Calculated properties

We ran r²SCAN+SOC on Cu2Ga2STe3 (C2) (+2% biaxial strain in the (001) plane) and found that its E_strain is 5.964 meV per atom and its mean in-plane stress σ_∥ (positive = tensile) is 1.879 GPa. When tetragonal Cs₂SeI₄ (I4/mmm) ((001) in-plane biaxial strain of -1.2%) is calculated with CHGNet 0.3.0+D3(BJ) (machine-learned potential), the E_strain is 0.425 meV per atom and the mean in-plane stress σ_∥ (positive = tensile) is -0.087 GPa. We ran GGA-PBEsol on a sheet of HfZrTi2Se8 (-0.5% uniaxial strain in its plane, at right angles to a shortest lattice vector) and found that its E_strain is 0.291 meV per atom and its uniaxial membrane stress (negative in compression) is -0.357 N/m. We ran Tersoff (force field) on 3C-carborundum ((110) plane strained biaxially by +1.5%, remaining dimensions unchanged) and found that its E_strain is 8.198 meV per atom and its mean in-plane stress σ_∥ (positive = tensile) is 8.663 GPa.